Computed values

Compound; Symmetry; System; Method; Work of adhesion to Cu(111) (r2SCAN+rVV10) [J/m²]
hexagonal AlC5Hf4Ta2; #194; partner: Cu(111); r²SCAN+rVV10; 4.62